First-principles data

compound  space group  functional  lowest optical phonon at the zone centre (negative if imaginary) [cm⁻¹]
Ta2Si  P-3m1  MACE-MPA-0 (machine-learned potential)  88.54